r2SCAN meta-GGA predicts that the carbon–sulfur complex (C_{i}–S_{C}) in 4H-carborundum has a binding energy of the complex (S_{C}^{••} + C_{i}′ → (S_{C}–C_{i})^{•}, positive = bound) of 1.07 eV.
PBE0 gives the hafnium–hafnium complex (Hf_{Ga}–Hf_{Ga}) in beta-gallium sesquioxide a binding energy of the complex (Hf_{Ga}^{•} + Hf_{Ga}^{•} → (Hf_{Ga}–Hf_{Ga})^{••}, positive = bound) of -0.32 eV.
PBE0 predicts that the tin–scandium complex (Sn_{Hf}–Sc_{Hf}) in baddeleyite-type hafnium(IV) oxide has a binding energy of the complex (Sc_{Hf}^{×} + Sn_{Hf}^{×} → (Sc_{Hf}–Sn_{Hf})^{×}, positive = bound) of 0.02 eV, a binding energy of the complex (Sc_{Hf}′ + Sn_{Hf}^{×} → (Sc_{Hf}–Sn_{Hf})′, positive = bound) of 0.03 eV and a binding energy of the complex (Sc_{Hf}′ + Sn_{Hf}′′ → (Sc_{Hf}–Sn_{Hf})′′′, positive = bound) of -0.26 eV.
PBE0 predicts that O on N's site next to O on N's site in β-Si3N4 (P63/m) (remark: the host may rearrange around O_N–O_N(-2); the host may rearrange around O_N(-1)) has a binding energy of the complex (O_{N}′ + O_{N}′ → (O_{N}–O_{N})′′, positive = bound) of 0.60 eV.
HSE06 hybrid DFT predicts that Al on Zn's site next to Sn on In's site in InGaZnO4 (P2/m) (an ordered alloy) has a binding energy of the complex (Fermi level at the valence band maximum, positive = bound) of -0.32 eV, a binding energy of the complex (Fermi level in the middle of the gap, positive = bound) of -0.32 eV, a binding energy of the complex (Fermi level at the conduction band minimum, positive = bound) of -0.32 eV and a binding energy of the complex (neutral pair from neutral constituents, positive = bound) of -0.32 eV.
PBE0 gives the carbon–carbon complex (C_{O}–C_{O}) in bixbyite diindium trioxide (Ia-3, cubic) (remark: a level of C_O–C_O may be missing) a binding energy of the complex (C_{O}^{••} + C_{O}^{••} → (C_{O}–C_{O})^{••••}, positive = bound) of 3.09 eV.
HSE06 hybrid DFT predicts that a vacancy of O next to a vacancy of Zr in monoclinic ZrO2 (P21/c) (remark: the host may rearrange around v_O–v_Zr(+2); a lower state of v_O–v_Zr(+2) may be missing; the host may rearrange around v_Zr(0); v_Zr can rearrange into a lower defect) has a binding energy of the complex (Fermi level at the host's own trapped hole's level, positive = bound) of 0.85 eV.
PBE0 predicts that the yttrium–scandium complex (Y_{Hf}–Sc_{Hf}) in hafnium zirconate (Pc, monoclinic) (an ordered alloy) has a binding energy of the complex (Sc_{Hf}^{×} + Y_{Hf}^{×} → (Sc_{Hf}–Y_{Hf})^{×}, positive = bound) of 0.56 eV and a binding energy of the complex (Sc_{Hf}′ + Y_{Hf}′ → (Sc_{Hf}–Y_{Hf})′′, positive = bound) of -0.14 eV.
HSE06 hybrid DFT predicts that the oxygen–aluminum complex (O_{i}–Al_{Y}) in cubic yttrium sesquioxide has a binding energy of the complex (Fermi level at the host's own trapped hole's level, positive = bound) of 0.34 eV, a binding energy of the complex (Fermi level in the middle of the gap, positive = bound) of 0.20 eV, a binding energy of the complex (Fermi level at the conduction band minimum, positive = bound) of -0.15 eV and a binding energy of the complex (neutral pair from neutral constituents, positive = bound) of 0.81 eV.
HSE06 hybrid DFT predicts that the oxygen–lanthanum complex (O_{i}–La_{Al}) in alpha-aluminum(III) oxide (R-3c, rhombohedral) has a binding energy of the complex (Fermi level in the middle of the gap, positive = bound) of 0.73 eV, a binding energy of the complex (Fermi level at the conduction band minimum, positive = bound) of 0.69 eV and a binding energy of the complex (neutral pair from neutral constituents, positive = bound) of 0.73 eV.
HSE06 hybrid DFT predicts that the nitrogen–indium complex (N_{i}–In_{Ga}) in alpha-gallium mononitride has a binding energy of the complex (Fermi level at the valence band maximum, positive = bound) of -0.18 eV, a binding energy of the complex (Fermi level in the middle of the gap, positive = bound) of -0.24 eV and a binding energy of the complex (neutral pair from neutral constituents, positive = bound) of -0.22 eV.
HSE06 hybrid DFT predicts that the vacancy–sulfur complex (V_{P}–S_{P}) in cubic gallium monophosphide (remark: S_P–v_P(-1) can rearrange into a lower defect; the host may rearrange around S_P–v_P(-1); S_P–v_P can rearrange into a lower defect; v_P can rearrange into a lower defect) has a binding energy of the complex (S_{P}^{•} + V_{P}′′ → (S_{P}–V_{P})′, positive = bound) of 1.23 eV.